Compound & Symmetry & Method & Remark & Energy gain of the best antiparallel spin arrangement over parallel alignment in the random phase approximation [meV per magnetic atom] \\
\hline
MnO$_{11}$P$_{4}$ & P2$_{1}$/c & derived from the RPA on the spins' coupling (on r2SCAN+U's orbitals) & too small to rank the orders & 0.3 \\